Simulation summary

Hf4AgAu (P4/mmm) by r2SCAN → energy above the convex hull 0.0 meV per atom, E<sub>coh</sub> 5.57 eV/atom, total density of states (TDOS) at E<sub>F</sub> 0.32 per eV per atom, band-structure Sommerfeld coefficient γ<sub>band</sub> 4.56 mJ/(mol K²), crystallographic density D<sub>x</sub> 13.83 g/cc, ΔH<sub>f</sub> (incl. SOC) -0.292 eV/atom
Be<sub>2</sub>PoTe (I-42d) by r2SCAN+rVV10, harmonic → ratio of upper to lower edge energy of the lowest-energy phonon gap with the r2SCAN meta-GGA (taken as 1 if gapless) 2.69, r2SCAN ZPE 49.7 meV per atom, lattice vibrational entropy (r2SCAN, T = 298 K) 114.0 J/(mol K)
AlAg<sub>4</sub> (Immm) by PET-OMAD-S (machine-learned potential) → lowest Γ-point phonon frequency excluding acoustic modes (imaginary reported as negative) 56.95 cm-1, coefficient of linear expansion at 300 K averaged over the three principal axes 15.40 ppm/°C, Grüneisen parameter at 300 K 2.088, molar heat capacity at constant pressure and 300 K 123.70 J/(mol K), entropy at 298.15 K 197.60 J/(mol K)
Zn<sub>4</sub>Ir<sub>2</sub>Sr<sub>3</sub> (C2/m) by r2SCAN → energy above the convex hull 68 meV per atom, E<sub>coh</sub> 3.12 eV/atom, total density of states (TDOS) at E<sub>F</sub> 0.43 per eV per atom, band-structure Sommerfeld coefficient γ<sub>band</sub> 9.09 mJ/(mol K²), crystallographic density D<sub>x</sub> 7.17 g/cc, ΔH<sub>f</sub> (incl. SOC) -0.275 eV/atom
AgNiCo<sub>4</sub> (Amm2) by PBEsol+DMFT → coefficient of the T-linear term in the electronic heat capacity 195.30 mJ/(mol K²)
rhombohedral germanium(II) selenide (GeSe) (R3m) by r2SCAN+rVV10, quasi-harmonic to first order, at constant pressure, with the electrons' part, if any → C<sub>p</sub>(300 K) from r2SCAN 48.8 J/(mol K); vs experiment: GeSe (Pnma): heat capacity = 49.9 J/(mol K) (298 K)
HfMo2Be9 (R-3m) by r2SCAN → energy above the convex hull 0.0 meV per atom, E<sub>coh</sub> 4.63 eV/atom, total density of states (TDOS) at E<sub>F</sub> 0.09 per eV per atom, band-structure Sommerfeld coefficient γ<sub>band</sub> 2.6 mJ/(mol K²), crystallographic density D<sub>x</sub> 6.15 g/cc, ΔH<sub>f</sub> (incl. SOC) -0.308 eV/atom
Fe<sub>3</sub>V<sub>2</sub>Ge (P6<sub>3</sub>/mmc) by r2SCAN → energy above the convex hull 121 meV per atom, E<sub>coh</sub> 4.64 eV/atom, total density of states (TDOS) at E<sub>F</sub> 0.90 per eV per atom, band-structure Sommerfeld coefficient γ<sub>band</sub> 12.66 mJ/(mol K²), crystallographic density D<sub>x</sub> 7.33 g/cc
Nb<sub>2</sub>ScO<sub>6</sub> (P2<sub>1</sub>/c) by PBEsol+DMFT → coefficient of the T-linear term in the electronic heat capacity 13.788 mJ/(mol K²)
Mo<sub>6</sub>PbSe<sub>8</sub> (R-3) by r2SCAN → energy above the convex hull 1 meV per atom, E<sub>coh</sub> 4.40 eV/atom, total density of states (TDOS) at E<sub>F</sub> 0.47 per eV per atom, band-structure Sommerfeld coefficient γ<sub>band</sub> 16.7 mJ/(mol K²), crystallographic density D<sub>x</sub> 7.25 g/cc, ΔH<sub>f</sub> (incl. SOC) -0.597 eV/atom; vs experiment: Sommerfeld coefficient = 28.1 mJ/(mol K²) (Chevrel phase); Pb0.5Mo3Se4 (alloy, rhombohedral, R-3): density = 7.42 g/cm³ (directly measured density)
BaCa2Mg2Ga2 (R-3m) by r2SCAN → energy above the convex hull 35 meV per atom, E<sub>coh</sub> 2.51 eV/atom, total density of states (TDOS) at E<sub>F</sub> 0.36 per eV per atom, band-structure Sommerfeld coefficient γ<sub>band</sub> 5.95 mJ/(mol K²), crystallographic density D<sub>x</sub> 3.20 g/cc
Co<sub>5</sub>La<sub>12</sub>Ge (Immm) by r2SCAN → energy above the convex hull 67 meV per atom, E<sub>coh</sub> 4.26 eV/atom, total density of states (TDOS) at E<sub>F</sub> 0.66 per eV per atom, band-structure Sommerfeld coefficient γ<sub>band</sub> 28.1 mJ/(mol K²), crystallographic density D<sub>x</sub> 6.83 g/cc
Pd<sub>3</sub>Sc<sub>2</sub>Mg (P4/mmm), uniaxially strained by +3.6% along [110] by PBEsol+DMFT → coefficient of the T-linear term in the electronic heat capacity 7.098 mJ/(mol K²)
ZrFe<sub>6</sub>Ge<sub>4</sub>(0001) surface (R-3m), 6.6-Å-thick slab by PBEsol+DMFT (remark: not the ground state) → coefficient of the T-linear term in the electronic heat capacity 357.1 mJ/(mol K²)
ScHf2Fe9 (R-3m), +1.5% biaxial strain in the (0001) plane by PBEsol+DMFT → coefficient of the T-linear term in the electronic heat capacity 179.0 mJ/(mol K²)
BiAu<sub>3</sub>Ca<sub>2</sub> (Pmm2) by r2SCAN → energy above the convex hull 58 meV per atom, E<sub>coh</sub> 3.52 eV/atom, total density of states (TDOS) at E<sub>F</sub> 0.34 per eV per atom, band-structure Sommerfeld coefficient γ<sub>band</sub> 4.80 mJ/(mol K²), crystallographic density D<sub>x</sub> 10.05 g/cc, ΔH<sub>f</sub> (incl. SOC) -0.718 eV/atom
PdK<sub>2</sub>O<sub>2</sub> (Immm) by r2SCAN, harmonic, at constant volume → C<sub>V</sub>(298 K) from r2SCAN harmonic phonons 108.5 J/(mol K)
ThCs<sub>5</sub>Se<sub>4</sub> (C2/m) by r2SCAN+rVV10 → energy above the convex hull 88 meV per atom, E<sub>coh</sub> 3.53 eV/atom, total density of states (TDOS) at E<sub>F</sub> 0.20 per eV per atom, band-structure Sommerfeld coefficient γ<sub>band</sub> 4.7 mJ/(mol K²), crystallographic density D<sub>x</sub> 4.34 g/cc, ΔH<sub>f</sub> (incl. SOC) -1.427 eV/atom
Sn<sub>2</sub>Rh<sub>2</sub>Sr (I4/mmm) by r2SCAN → energy above the convex hull 7 meV per atom, E<sub>coh</sub> 4.51 eV/atom, total density of states (TDOS) at E<sub>F</sub> 0.33 per eV per atom, band-structure Sommerfeld coefficient γ<sub>band</sub> 3.90 mJ/(mol K²), crystallographic density D<sub>x</sub> 7.77 g/cc, ΔH<sub>f</sub> (incl. SOC) -0.670 eV/atom
TiLuGe (P4/nmm) by r2SCAN → energy above the convex hull 0.0 meV per atom, E<sub>coh</sub> 5.08 eV/atom, total density of states (TDOS) at E<sub>F</sub> 0.40 per eV per atom, band-structure Sommerfeld coefficient γ<sub>band</sub> 2.85 mJ/(mol K²), crystallographic density D<sub>x</sub> 8.22 g/cc
La2Fe14C (P42/mnm) by r2SCAN → energy above the convex hull 74 meV per atom, E<sub>coh</sub> 4.72 eV/atom, total density of states (TDOS) at E<sub>F</sub> 0.57 per eV per atom, band-structure Sommerfeld coefficient γ<sub>band</sub> 22.8 mJ/(mol K²), crystallographic density D<sub>x</sub> 7.51 g/cc
SnTiHf (P-62m) by PBEsol+DMFT → coefficient of the T-linear term in the electronic heat capacity 4.146 mJ/(mol K²)
AlGa<sub>2</sub>La<sub>6</sub> (Immm) by r2SCAN → energy above the convex hull 49 meV per atom, E<sub>coh</sub> 4.05 eV/atom, total density of states (TDOS) at E<sub>F</sub> 0.87 per eV per atom, band-structure Sommerfeld coefficient γ<sub>band</sub> 18.36 mJ/(mol K²), crystallographic density D<sub>x</sub> 5.77 g/cc
manganese selenogallate (MnGa<sub>2</sub>Se<sub>4</sub>) (I-42m) by r2SCAN, quasi-harmonic to first order, at constant pressure, with the electrons' part, if any → C<sub>p</sub>(300 K) from r2SCAN 165.9 J/(mol K)
HfYB<sub>4</sub> (P6/mmm) by r2SCAN → energy above the convex hull 0.0 meV per atom, E<sub>coh</sub> 6.74 eV/atom, total density of states (TDOS) at E<sub>F</sub> 0.21 per eV per atom, band-structure Sommerfeld coefficient γ<sub>band</sub> 2.94 mJ/(mol K²), crystallographic density D<sub>x</sub> 7.88 g/cc, ΔH<sub>f</sub> (incl. SOC) -0.861 eV/atom
Ir<sub>3</sub>Cr(111) surface (Pm-3m), 6.5-Å-thick slab by PBEsol+DMFT → coefficient of the T-linear term in the electronic heat capacity 12.120 mJ/(mol K²)
amorphous bismuth tellurium oxide (Bi<sub>0.44</sub>Te<sub>0.56</sub>O<sub>1.78</sub>) by r2SCAN+rVV10 (remark: a learned potential made the glass) → lattice vibrational entropy at 300 K 3.24 k_B per atom, zero-point energy 55.9 meV per atom
V2MoRu (Fm-3m) by PBEsol+DMFT → coefficient of the T-linear term in the electronic heat capacity 5.196 mJ/(mol K²)
Ni3Al (I4/mmm) by PBEsol+DMFT → coefficient of the T-linear term in the electronic heat capacity 16.260 mJ/(mol K²); vs experiment: Ni3Al (Cu3Au type, Pm-3m): Sommerfeld coefficient = 26 mJ/(mol K²)
InHf2Ti (P4/mmm) by PBEsol+DMFT → coefficient of the T-linear term in the electronic heat capacity 10.928 mJ/(mol K²)
AlVNi<sub>2</sub> (Fm-3m), double counting: fixed, kelvin: 600 by PBEsol+DMFT at 600 K with a fixed double counting, paramagnetic → DMFT gap in the paramagnetic phase 0.0 eV, correlation-induced mass enhancement calculated with DMFT 1.40, electronic specific heat coefficient γ per formula unit from dynamical mean-field theory 11.0 mJ/(mol K²), maximum persistent local magnetic moment along one axis in the paramagnetic state (DMFT) 0.50 Bohr magnetons, largest DMFT instantaneous on-site magnetic moment (z component) 1.95 Bohr magnetons; vs experiment: AlVNi2 (Heusler, Fm-3m): band gap = 0 eV (a metal, no gap), Sommerfeld coefficient = 14.168 mJ/(mol K²)
CuPd<sub>3</sub>Pt<sub>2</sub> (P4/mmm) by PBEsol+DMFT → coefficient of the T-linear term in the electronic heat capacity 18.714 mJ/(mol K²)